Computed values

Crystal  Symmetry  Case  Functional  Phonon contribution to the electrical resistivity at 300 K [uOhm cm]  ρ<sub>ph</sub>(300 K) along the best-conducting direction (r2SCAN, SOC-corrected where applicable) [uOhm cm]  Ratio of worst-direction to best-direction resistivity in r2SCAN, after any SOC correction  Electron λ<sub>mfp</sub> (300 K, r2SCAN, any SOC correction applied) [nm]  Drude relaxation time at 300 K (r2SCAN, with any spin-orbit correction) [fs]  r2SCAN resistivity of a square wire of width 8 nm at 300 K, including any spin-orbit correction [uOhm cm]
Hf<sub>4</sub>N<sub>5</sub>  I4/m, tetragonal  spin-orbit: if heavy  the Boltzmann equation for a metal (on r2SCAN's electron-phonon coupling, with PBEsol's spin-orbit correction)  59.37  47.59  1.42  4.5  6.0  68.6